Q: What does r²SCAN+rVV10 give for ordered Cd0.5Zn0.5Cl2 in C2/m?
A: The calculated density is 3.67 g/cm^3, the decomposition energy (negative if stable) is 16 meV atom⁻¹ and the E_coh per atom is 2.79 eV/atom.